{"compound": "NaCl-type SrO", "method": "r²SCAN+rVV10", "shear modulus [GPa]": 61, "Young's modulus E [GPa]": 152, "measured": "shear modulus = 58.72 GPa (rock salt, single crystal, 300 K, Hill average from single-crystal constants, ultrasonic pulse), Young's modulus = 142.3 GPa (300 K, Hill average of single-crystal elastic constants)"}